Calculated properties

Crystal & Symmetry & Method & Result \\
\hline
CsBeMnSe3 & Cmcm & r2SCAN+rVV10 & unit cell volume 599.0 Å³; number of atoms in the cell 24; volume per atom 24.96 Å³ \\
ScZn$_3$InO$_6$ & R3m & r²SCAN & unit cell volume (hexagonal axes, 33 atoms) 409.0 Å³; volume per atom 12.39 Å³ \\